Calculations on Lu6Y4Te15 in R-3c with r²SCAN+D4 yield a net moment m per formula unit of 0.00 Bohr magnetons.